Ga1 In1 S2 Se1 (R3m) was studied in r2SCAN+rVV10, where its O2 uptake by weight in the first reaction step equals 2.4 %.